Within PET-OMAD-S (machine-learned potential), In₄NPAs₂ [#25] is found to have a conventional cell volume (Z = 1) of 190.7 Å³ and a volume per atom of 23.84 Å³.
Ca2CuO2Cl2 [I4/mmm] was studied in r²SCAN+rVV10, where its conventional cell volume equals 220.1 Å³ and its number of atoms in the cell equals 14.
YSiGeNbO8 [I-4m2] was studied in SevenNet-l3i5 (machine-learned potential), where its conventional cell volume equals 284.9 Å³, its number of atoms in the cell equals 24 and its volume per atom equals 11.87 Å³.
Ag₂GeSiSe₄ [#42] was studied in rMS-RPBEl, where its conventional cell volume (32 atoms) equals 816.0 Å³.
Within DFT-PBEsol, Lu₄SnC₂Sb [#187] is found to have a conventional cell volume (8 atoms) of 157.9 Å³ and a volume per atom of 19.74 Å³.
NbVN₂ [#51] was studied in DFT-PBE, where its conventional cell volume (Z = 2) equals 78.79 Å³.
AgTaCl₆ [#148] was studied in r²SCAN+rVV10, where its conventional cell volume (hexagonal axes) equals 576.2 Å³ and its number of formula units Z equals 3.
ZrTiN₂ [#166] was studied in DFT-PBE, where its conventional cell volume (hexagonal axes, 12 atoms) equals 130.6 Å³.
Within DFT-PBEsol, Ti₂AlSi₃ [#38] is found to have a conventional cell volume of 171.7 Å³ and a number of atoms in the cell of 12.
Cu2P [P4/nmm] was studied in DFT-r2SCAN, where its conventional cell volume equals 76.75 Å³, its number of atoms in the cell equals 6 and its volume per atom equals 12.79 Å³.
Within DFT-PBEsol, V2Fe3Ni4 [C2/m] (remark: doubtful) is found to have a conventional cell volume of 196.5 Å³ and a number of formula units Z of 2.
CsVF₄ [#127] was studied in r²SCAN+U, where its conventional cell volume (12 atoms) equals 198.4 Å³ and its volume per atom equals 16.53 Å³.
Within MACE-MPA-0 (machine-learned potential), CdMn₃Se₄ [#156] is found to have a conventional cell volume of 220.1 Å³ and a number of formula units Z of 1.
Within DFT-r2SCAN, cubic perovskite lead zirconate is found to have a conventional cell volume (5 atoms) of 71.56 Å³.
Within DFT-r2SCAN, La₂SbSe [#123] is found to have a conventional cell volume of 128.0 Å³ and a number of atoms in the cell of 4.
Mg₂InN [#194] was studied in DFT-r2SCAN, where its conventional cell volume (8 atoms) equals 143.7 Å³.
zirconium germanate [#8] was studied in MACE-MPA-0 (machine-learned potential), where its conventional cell volume (Z = 4) equals 323.9 Å³.
TaWSi₂ [#123] was studied in MACE-MPA-0 (machine-learned potential), where its conventional cell volume equals 62.86 Å³ and its number of formula units Z equals 1.
Within DFT (LDA), LiRh [#187] is found to have a conventional cell volume (Z = 1) of 25.22 Å³ and a volume per atom of 12.61 Å³.
TiWCoCu [Pm] was studied in DFT-r2SCAN (remark: doubtful), where its conventional cell volume (Z = 2) equals 108.5 Å³.
titanium digermanide [#180] was studied in DFT-PBEsol, where its conventional cell volume (9 atoms) equals 139.3 Å³.
SrHf₃N₄ [#166] was studied in DFT-r2SCAN, where its conventional cell volume (hexagonal axes) equals 307.7 Å³ and its number of atoms in the cell equals 24.
Within r²SCAN+rVV10, chalcopyrite NaPN₂ [#122] is found to have a conventional cell volume (16 atoms) of 170.4 Å³.
delafossite silver indium oxide was studied in r²SCAN+rVV10, where its conventional cell volume (hexagonal axes) equals 174.8 Å³ and its number of formula units Z equals 3.
Within DFT-r2SCAN, Al₂SiO₂N₂ [#91] is found to have a conventional cell volume (Z = 4) of 246.1 Å³.
cubic perovskite CsCaBr3 [Pm-3m] was studied in MACE-MPA-0 (machine-learned potential), where its conventional cell volume (Z = 1) equals 192.3 Å³ and its volume per atom equals 38.47 Å³.
Fe₉CoPd₂ [#123] was studied in MACE-MPA-0 (machine-learned potential), where its conventional cell volume (Z = 1) equals 150.9 Å³.
Within DFT-r2SCAN, Be₆Al₆C₃Se₅S₄ [#115] is found to have a conventional cell volume of 380.9 Å³ and a number of formula units Z of 1.
(NH4)2BiTeF3 [P3m1] was studied in optB86b-vdW, where its conventional cell volume (Z = 1) equals 196.2 Å³ and its volume per atom equals 13.08 Å³.
Within DFT-PBE, SmLuO3 [Cmcm] is found to have a conventional cell volume (20 atoms) of 275.4 Å³ and a volume per atom of 13.77 Å³.
Within DFT-r2SCAN, Lu₂YAl₃ [#164] is found to have a conventional cell volume of 132.1 Å³ and a number of formula units Z of 1.
β-germanium telluride was studied in DFT (LDA), where its conventional cell volume (Z = 4) equals 200.0 Å³.